DFT results

crystal & symmetry & case & theory & onset of the high-absorption region (α ≥ 10/μm) [eV] & R(589 nm) [%] & refractive index at 589 nm & k (589 nm) & refractive index at 193 nm & k (193 nm) \\
\hline
Y5AgSe8 & I-4 & +3.38% shear strain between [001] and [100] & r2SCAN & 2.563 & 31.27 & 3.536 & 0.061 & 1.869 & 1.931 \\